First-principles data

We ran HSE06 on Tl3CrNp2S6 (space group C2/m) and found that its computed lowest direct bandgap is 0.97 eV.
We ran HSE06 on BeHg$_{3}$Se$_{4}$ (space group I$\bar{4}$2m, no. 121) and found that its computed lowest direct bandgap is 0.80 eV, its bandgap calculated with spin–orbit coupling (SOC) is 0.68 eV and its computed spin-orbit-corrected direct band-gap energy is 0.68 eV.